DFT results

[r²SCAN] InPt2CaGe in #129: E_hull = 0.0 meV per atom, cohesive energy = 4.79 eV/atom, DOS at E_F = 0.49 per eV per atom, Sommerfeld parameter γ from the bare DOS at E_F = 5.75 mJ/(mol K²), volumetric mass density = 10.17 g/cc, spin-orbit-corrected formation energy per atom = -0.822 eV/atom
[r2SCAN+rVV10] MnCu2Te3 in #11: E_hull = 15 meV per atom, cohesive energy = 3.44 eV/atom, DOS at E_F = 0.37 per eV per atom, Sommerfeld parameter γ from the bare DOS at E_F = 5.28 mJ/(mol K²), volumetric mass density = 6.67 g/cc, spin-orbit-corrected formation energy per atom = -0.232 eV/atom
[r²SCAN] IrCo2 in #12: E_hull = 51 meV per atom, cohesive energy = 5.47 eV/atom, DOS at E_F = 0.83 per eV per atom, Sommerfeld parameter γ from the bare DOS at E_F = 5.82 mJ/(mol K²), volumetric mass density = 13.91 g/cc, spin-orbit-corrected formation energy per atom = 0.049 eV/atom
[r²SCAN] Pd8Mg2Sb in #71: E_hull = 55 meV per atom, cohesive energy = 3.96 eV/atom, DOS at E_F = 0.32 per eV per atom, Sommerfeld parameter γ from the bare DOS at E_F = 8.4 mJ/(mol K²), volumetric mass density = 9.48 g/cc, spin-orbit-corrected formation energy per atom = -0.434 eV/atom
[r²SCAN] VTi2Si2 in #127: E_hull = 56 meV per atom, cohesive energy = 5.42 eV/atom, DOS at E_F = 0.40 per eV per atom, Sommerfeld parameter γ from the bare DOS at E_F = 4.75 mJ/(mol K²), volumetric mass density = 4.66 g/cc
[r²SCAN] Rh3Cr in #59: E_hull = 46 meV per atom, cohesive energy = 5.06 eV/atom, DOS at E_F = 1.10 per eV per atom, Sommerfeld parameter γ from the bare DOS at E_F = 10.36 mJ/(mol K²), volumetric mass density = 11.06 g/cc
[r²SCAN] IrSc6Se2 in #189: E_hull = 96 meV per atom, cohesive energy = 5.07 eV/atom, DOS at E_F = 0.93 per eV per atom, Sommerfeld parameter γ from the bare DOS at E_F = 19.80 mJ/(mol K²), volumetric mass density = 5.70 g/cc, spin-orbit-corrected formation energy per atom = -1.029 eV/atom
[r²SCAN] NbHf2Te in #123: E_hull = 94 meV per atom, cohesive energy = 5.70 eV/atom, DOS at E_F = 0.64 per eV per atom, Sommerfeld parameter γ from the bare DOS at E_F = 6.00 mJ/(mol K²), volumetric mass density = 11.52 g/cc, spin-orbit-corrected formation energy per atom = -0.339 eV/atom